With r²SCAN+rVV10, we obtain for triclinic C10H11NO4 [P-1] an average net Bader charge per C atom of 0.23 e, an average net Bader charge per H atom of 0.07 e, an average net Bader charge per O atom of -0.84 e and an average net Bader charge per N atom of 0.37 e.
Calculations on triclinic FrSbO5H4 [P-1] with r²SCAN yield a per-atom electron population of the occupied H(1s) states of 0.3 and a VBM-referenced center of mass of the occupied H 1s partial DOS of -5.42 eV.
With r²SCAN and r²SCAN+rVV10, we obtain for triclinic C6H12FeN8O8 [P-1] a high-frequency dielectric constant ε∞ of 3.69, a vibrational part of the static dielectric constant of 1.34, a refraction index of 1.92, a birefringence of 0.694, a reflectivity below the band gap of 0.099 and an electronic polarizability of 37.0 Å³ per formula unit.
Calculations on tetragonal Pd9NiTi2 [P4/mmm] with r²SCAN yield a N(EF) of 0.54 per eV per atom.
With SCAN, we obtain for tetragonal InPS4 [I-4] a formation enthalpy of -0.49 eV per atom.
Calculations on a neutral Va_N center (next to 4 Al) in tetragonal Al2GaN3 [I-4m2] (54-atom cell, from the pure elements) with HSE (remark: doubtful: it includes the strain energy of another functional's geometry) yield a formation enthalpy of 6.26 eV.
With r²SCAN, we obtain for tetragonal AlPtNi [I4mm] a density of states at the Fermi level with spin-orbit coupling of 0.42 per eV per atom and a cohesive energy with SOC of 5.07 eV per atom.
With r²SCAN, we obtain for monoclinic Nb6CP2 [C2/m] a shear modulus G of 110 GPa, a tensile modulus of 283 GPa, a Poisson coefficient of 0.28, a D_calc of 7.67 g/cm3, a K of 215 GPa and a universal elastic anisotropy index of 0.62.
Calculations on a La_Ca center in baghdadite (ZrCa3Si2O9) (site 4e at 0.12 0.17 0.09, in the growth that favours it most) with r²SCAN with HSE06 band edges yield a defect formation enthalpy with the Fermi energy at midgap of -0.79 eV.
With r²SCAN+rVV10, we obtain for AgInSnBr6 [P42nm] a formation enthalpy of -0.77 eV per atom.
With r²SCAN, we obtain for rhombohedral ordered AuIn0.5Al0.5 [R-3m] a per-atom electron population of the occupied Au(5d) states of 9.6, an occupied Au 5d band center relative to the Fermi level of -4.97 eV, a per-atom electron population of the occupied In(5s) states of 1.3, an occupied In 5s band center relative to the Fermi level of -5.23 eV, a per-atom electron population of the occupied In(5p) states of 2.1 and an occupied In 5p band center relative to the Fermi level of -3.78 eV.
With r²SCAN, we obtain for HfMnSb [Pnma] a density of states at the Fermi level with spin-orbit coupling of 0.64 per eV per atom.